PET-OMat-S (machine-learned potential) predicts that Ru2VTi3Si4 (space group Amm2) has a volume of the conventional unit cell of 288.3 Å³ and a number of atoms in the cell of 20.